Calculated properties

Cr2W5 (space group C2/m), -1.2% biaxial strain in the (010) plane by r²SCAN => density of states within about 0.2 eV of the Fermi level 0.473 states/eV per atom, energy relative to the unstrained cell 8.087 meV/atom, mean in-plane stress, positive in tension -7.300 GPa
tetragonal Mg2AgGa7 (space group P-4m2, no. 115) by r²SCAN => absorption of a small sphere in water (400 to 700 nm) 8.6 μm²/μm³, absorption of a small sphere in water (700 to 1350 nm) 3.5 μm²/μm³
orthorhombic Ti2PdC (space group Cmcm, no. 63) by r²SCAN => field gradient Vzz (Pd) 3.07 ×10²¹ V/m², field gradient's asymmetry (Pd) 0.07, quadrupole coupling size (Pd) 49.0 MHz, highest NQR line (Pd) 14.7 MHz, field gradient Vzz (C) 0.78 ×10²¹ V/m², field gradient's asymmetry (C) 0.41
tetrahedrite Cu12Sb4S13 by vdW-DF2 => elastic constant C33 64.4 GPa, elastic constant C44 17.4 GPa, elastic constant C66 17.4 GPa
tetragonal Zn2SnGeAs4 (space group I-4, no. 82), neutral Sn-site vacancy, Sn-rich regime by r²SCAN (remark: ends as As on Sn's site beside a vacancy of As) => change of net moment 0.0 μB
orthorhombic MnFe2Pd2Ni7 (space group Pmm2, no. 25), biaxially strained by +1.5% in the (001) plane by vdW-DF => density of states within about 0.4 eV of the Fermi level 0.814 states/eV per atom, spin polarisation near the Fermi level -46.61 %, largest spin moment on one atom 3.478 μB
MgZnSe2 (space group P-4m2), at 600 K by r2SCAN+rVV10 => lattice thermal conductivity 6.6 W/(m K), isotopically pure lattice thermal conductivity 6.7 W/(m K), lattice thermal conductivity in 100 nm grains 4.1 W/(m K), lattice thermal diffusivity 3.9 mm²/s, isochoric heat capacity 1.68 MJ/(m³ K), heat capacity weighted anharmonic linewidth percent of frequency 2.2
hexagonal MgAuGa (space group P-62m, no. 189) by r2SCAN, intrinsic part, bands filled at 300 K => spin Hall conductivity in r2SCAN with the spin along its own flow 129 ħ/e S/cm, spin Hall conductivity in r2SCAN 349 ħ/e S/cm